DFT results

We ran HSE12 on Ti2MoSeTe5 in Cm, monoclinic and found that its theoretical electronic band gap is 0.00 eV.